DFT results

Q: What does r²SCAN give for Pm6IrO12 (R-3) (remark: 4f levels left out)?
A: The formation energy relative to the convex hull is 0.0 meV per atom, the ρ_calc is 7.39 g/cc, the net magnetisation without the 4f contribution is 0.00 μB per formula unit and the E_form (SOC) is -3.111 eV atom⁻¹.

Q: What does r²SCAN give for Co2FeSi (Fm-3m)?
A: The ω_max is 388 cm⁻¹, the average phonon frequency is 256 cm⁻¹, the T_D derived from the average phonon frequency is 491 K, the largest phonon band gap is 25 cm⁻¹, the vibrational zero-point energy is 47.6 meV per atom and the c_v at 298 K is 0.433 J/g·K.

Q: What does r²SCAN give for La5Ru3Al2 (I2_13)?
A: The ε_1 at 633 nm is 6.9 and the imaginary part of the dielectric function at 633 nm is 27.

Q: What does PBE0 give for AlBO3 (C2/c)?
A: The calculated direct band gap is 9.65 eV, the ρ_calc is 3.82 g/cc and the decomposition energy (negative if stable) is 61 meV per atom.